AuInSn in F-43m, (110) surface, 7.0 Å film by HSEsol+SOC (remark: doubtful: it includes the strain energy of another functional's geometry) => E_surf 0.75 J/m2
YNb2N4 in Cmcm, (110) surface by r2SCAN meta-GGA => E_surf 1.52 J/m2
Nb4FeP(001) in P4/nbm, #125 by r2SCAN meta-GGA => E_surf 2.39 J/m2
ordered Ga0.5Al0.5P(201) in Cm, #8 by r2SCAN meta-GGA (remark: may be polar) => E_surf 0.91 J/m2
Zr2Nb4Fe7(01-12) in R-3m, #166 by r2SCAN meta-GGA => E_surf 2.46 J/m2
TiCo2Be in Fm-3m, (111) surface, no spin by r2SCAN meta-GGA => E_surf 3.28 J/m2
ordered In0.75Ga0.25Bi(210) in P-43m, #215 by r2SCAN+rVV10 => E_surf 0.45 J/m2
bcc Na(100), Na-terminated, with Na beneath by r2SCAN meta-GGA => E_surf 0.24 J/m2; vs experiment: Na (Im-3m): mean surface energy = 0.28 J/m²
Pd5CuAu3In(001) in C2/m, #12 by r2SCAN meta-GGA => E_surf 1.04 J/m2
Ca3Pd2 in I4/mmm, (001) surface by r2SCAN+rVV10 => E_surf 0.57 J/m2
omega-phase Zr(30-31) by r2SCAN meta-GGA => E_surf 1.93 J/m2; vs experiment: Zr (α (hcp), P63/mmc): mean surface energy = 1.9 J/m²
ordered Cd0.25Zn0.75Se(310) in P-43m, #215 by r2SCAN meta-GGA (remark: perhaps lowered by a distortion) => E_surf 0.56 J/m2
Ta5VRe4(112) in P4/mmm, #123 by DFT (PBEsol) => E_surf 3.46 J/m2
half-Heusler MgCuSb(331) in F-43m, #216 by r2SCAN meta-GGA => E_surf 0.94 J/m2
YAuIn2(130) in Cmcm, #63 by r2SCAN meta-GGA => E_surf 0.84 J/m2
Mg4InGa3Sb4Se4 in Pm, (11-1) surface by r2SCAN+rVV10 => E_surf 0.61 J/m2